Calculated properties

tetragonal CrFe3Rh12 (P4/mmm, no. 123) by r²SCAN -> magnetization M 0.68 μ_B/atom